Compound, Symmetry, System, experiment, Theory, Remark, Result
C20H4F10O6, P21/c, "H vacancy, site 4e at 0.15 0.67 0.42", -, r2SCAN+rVV10 with HSE06 band edges, -, E(1+/0) - E_VBM 0.80 eV; E_CBM - E(1+/0) 3.86 eV; E(0/1-) - E_VBM 3.83 eV; E_CBM - E(0/1-) 0.83 eV
Sr2VN3, C2/c, Sr_i center, -, DFT-HSE06, further charges may be stable, E(2+/1+) - E_VBM 2.03 eV; E_CBM - E(2+/1+) 0.51 eV
Ag3Cu3P2S8, P1, "As_S center, Wyckoff position 1a (0.86, 0.82, 0.28)", -, DFT-HSE06, further charges may be stable, E(0/1-) - E_VBM 0.93 eV; E_CBM - E(0/1-) 1.41 eV
α-quartz SiO2, -, N_O-Li_i, -, DFT-r2SCAN, -, E(1+/0) - E_VBM 1.51 eV
Sr7GeN6, Pbcn, Sb_Ge center, -, DFT-HSE06, -, E(1+/0) - E_VBM 2.14 eV; E_CBM - E(1+/0) 0.01 eV
Sr2TiO(PO4)2, Cc, Al_Ti center, -, DFT-HSE06, further charges may be stable, E(0/1-) - E_VBM 1.40 eV; E_CBM - E(0/1-) 3.13 eV
2H-Ge, -, In_Ge center, "Ge (Fd-3m): defect level above the valence band 0.011 eV (for In, 298 K, acceptor); Ge (diamond, Fd-3m): defect level above the valence band 0.0112 eV (for In, acceptor, substitutional)", DFT-HSE06, -, E(0/1-) - E_VBM 0.02 eV; E_CBM - E(0/1-) 0.37 eV
Al3O3N, R-3m, V_O center, -, DFT-HSE06, -, E(2+/1+) - E_VBM 2.16 eV; E_CBM - E(2+/1+) 3.69 eV; E(1+/0) - E_VBM 2.42 eV; E_CBM - E(1+/0) 3.43 eV; E(0/1-) - E_VBM 5.65 eV; E_CBM - E(0/1-) 0.21 eV
CdGa4Sb4Se, R3m, Tb_Cd center, -, DFT-HSE06, 4f levels left out, E(1+/0) - E_VBM 0.80 eV; E_CBM - E(1+/0) 0.00 eV
SrAl2S4, Fddd, interstitial Al, -, DD-RSH-CAM, -, E(3+/1+) - E_VBM 2.17 eV; E_CBM - E(3+/1+) 3.55 eV; E(1+/1-) - E_VBM 3.79 eV; E_CBM - E(1+/1-) 1.93 eV; E(1-/2-) - E_VBM 5.56 eV; E_CBM - E(1-/2-) 0.16 eV
KNaTe, Pnma, Nd_Na center, -, r2SCAN+rVV10 with HSE06 band edges, further charges may be stable; 4f levels left out, E(2+/1+) - E_VBM 2.08 eV; E_CBM - E(2+/1+) 0.81 eV; E(1+/0) - E_VBM 2.77 eV; E_CBM - E(1+/0) 0.12 eV
MgTiN2, R-3m, V_Ti center, -, r2SCAN with HSE06 band edges, "By its imaginary polar vibration the perfect crystal would distort at 0 K, and these numbers are for the undistorted form", E(2+/4-) - E_VBM 0.43 eV; E_CBM - E(2+/4-) 0.86 eV
defect chalcopyrite ZnGa2Se4, -, H_i center, -, DD-RSH-CAM, -, E(1+/1-) - E_VBM 2.25 eV; E_CBM - E(1+/1-) 0.74 eV
YBS3O12, C2/c, Si on B's site, -, DD-RSH-CAM, -, E(1+/1-) - E_VBM 6.50 eV; E_CBM - E(1+/1-) 4.10 eV
rutile SnO2, P42/mnm, Si_Sn center, -, PBE0, -, E(1+/0) - E_VBM 0.87 eV
Cd2OSe, I-42d, V_O center, -, DD-RSH-CAM, further charges may be stable, E(2+/1+) - E_VBM 1.10 eV; E_CBM - E(2+/1+) 0.03 eV; E(1+/0) - E_VBM 1.14 eV; E_CBM - E(1+/0) 0.00 eV
6H-ZnS, -, "P_S center, 2b position, fractional coordinates 1/3, 2/3, 0.29", "ZnS (phase not stated): defect level above the valence band 550 meV (for P, acceptor)", r2SCAN with HSE06 band edges, -, E(0/1-) - E_VBM 1.00 eV; E_CBM - E(0/1-) 2.40 eV
Mg5Se4S, Immm, interstitial S, -, DFT-HSE06, -, E(1+/0) - E_VBM 0.01 eV; E_CBM - E(1+/0) 2.68 eV
Ca2ZnN2, I4/mmm, Li_Ca center, -, r2SCAN with HSE06 band edges, -, E(0/1-) - E_VBM 0.07 eV; E_CBM - E(0/1-) 1.57 eV
GeTa2O6, Cc, Ta_i center, -, r2SCAN with HSE06 band edges, further charges may be stable, E(5+/3+) - E_VBM 2.02 eV; E_CBM - E(5+/3+) 1.28 eV; E(3+/2+) - E_VBM 2.29 eV; E_CBM - E(3+/2+) 1.01 eV; E(2+/1+) - E_VBM 2.58 eV; E_CBM - E(2+/1+) 0.72 eV
HfS2, R-3m, Al_Hf center, -, DD-RSH-CAM, -, E(1+/1-) - E_VBM 0.46 eV; E_CBM - E(1+/1-) 1.56 eV
Y3CuGeS7, P63, Y_Cu center, -, DFT-HSE06, further charges may be stable, E(2+/0) - E_VBM 2.26 eV; E_CBM - E(2+/0) 0.60 eV
Ga(IO3)3, P63, "F_O center, Wyck. 6c, x/a = 0.05, y/b = 0.22, z/c = 0.89", -, DFT-HSE06, -, E(1+/1-) - E_VBM 2.72 eV; E_CBM - E(1+/1-) 2.19 eV
BaGe4O9, P321, "C_O center, Wyckoff site 6g, x = 0.25, y = 0.51, z = 0.33", -, r2SCAN with HSE06 band edges, "further charges may be stable; The perfect crystal gains by a distortion that a defect or a carrier set off in another calculation, so it is probably unstable at 0 K, and these numbers are for the undistorted form", E(4+/2+) - E_VBM 2.08 eV; E_CBM - E(4+/2+) 3.11 eV; E(2+/0) - E_VBM 2.47 eV; E_CBM - E(2+/0) 2.72 eV; E(0/1-) - E_VBM 4.02 eV
stibnite-type BiSbSe3, -, Sn_Sb center, -, DFT-HSE06, -, E(1+/1-) - E_VBM 0.58 eV; E_CBM - E(1+/1-) 0.75 eV
beta-Si3N4, P63/m, Al on Si's site next to Hf on Si's site, -, DFT-r2SCAN, some electrons of Al_Si–Hf_Si(-2) may be the host's own; some electrons of Al_Si–Hf_Si(-3) may be the host's own, E(2-/3-) - E_VBM 4.77 eV
kesterite Cu2ZnGeS4, -, Sb_Ge center, -, r2SCAN with HSE06 band edges, -, E(1+/0) - E_VBM 0.85 eV; E_CBM - E(1+/0) 1.05 eV; E(0/1-) - E_VBM 1.38 eV; E_CBM - E(0/1-) 0.53 eV
Ba2HfO4, I4/mmm, Sm_Ba center, -, r2SCAN with HSE06 band edges, further charges may be stable; 4f levels left out, E(1+/0) - E_VBM 4.76 eV; E_CBM - E(1+/0) 0.09 eV
rhombohedral BaTiO3, -, Al_Ti center, -, r2SCAN with HSE06 band edges, -, E(0/1-) - E_VBM 0.78 eV; E_CBM - E(0/1-) 3.18 eV
Ca4Bi2O, I4/mmm, "Li_Ca center, Wyck. 4c, x/a = 0, y/b = 0.5, z/c = 0", -, DFT-HSE06, -, E(0/1-) - E_VBM 0.00 eV; E_CBM - E(0/1-) 1.43 eV
Cd3(AsO4)2, P21/c, interstitial H, -, DFT-HSE06, -, E(1+/0) - E_VBM 3.47 eV; E_CBM - E(1+/0) 0.04 eV
MgSiAsP, I212121, V_Si center, -, r2SCAN with HSE06 band edges, further charges may be stable, E(2+/1+) - E_VBM 0.68 eV; E_CBM - E(2+/1+) 1.21 eV; E(1+/0) - E_VBM 0.73 eV; E_CBM - E(1+/0) 1.16 eV; E(0/2-) - E_VBM 1.79 eV; E_CBM - E(0/2-) 0.10 eV